PBEsol predicts that tetragonal barium copper chromium arsenide BaCuCrAs₂ (I4̄m2) has a volume of the conventional unit cell (10 atoms) of 208.4 Å³.
r2SCAN predicts that SrTiO$_3$ (strontium titanate) (R$\bar{3}$) has a unit cell volume (hexagonal axes, Z = 6) of 396.7 Å³.
MACE-MPA-0 (machine-learned potential) predicts that Rh$_2$ThB$_2$C (I4/mmm) has a cell volume of 155.2 Å³ and a number of formula units Z of 2.
PBE gives HgTi (P4/mmm) a unit-cell volume of 37.82 Å³ and a number of atoms in the cell of 2.
r2SCAN predicts that NiSc$_2$Si$_3$ (Fmmm) has a cell volume (48 atoms) of 778.6 Å³.
PET-OMat-S (machine-learned potential) gives PbCa$_3$Se$_4$ (Imma) a conventional cell volume (Z = 4) of 881.1 Å³ and a volume per atom of 27.53 Å³.
r²SCAN-L gives Na2Be2AsP (Imma) a cell volume (24 atoms) of 390.1 Å³ and a volume per atom of 16.25 Å³.
PBEsol gives Ta$_3$Ca$_2$BaO$_9$ (P$\bar{3}$m1) a unit cell volume of 195.3 Å³ and a number of formula units Z of 1.
SCAN gives CaAs$_2$O$_6$ (P$\bar{3}$1m) a cell volume of 103.0 Å³ and a number of atoms in the cell of 9.
r2SCAN predicts that Zr6AuZn (Pm-3) has a unit cell volume (8 atoms) of 166.2 Å³.
PBE predicts that MoCrN$_2$ (Pmm2) has a unit cell volume (Z = 1) of 36.70 Å³.
PBE predicts that γ-titanium monohydride (P4$_2$/mmc) has a unit cell volume (4 atoms) of 39.99 Å³.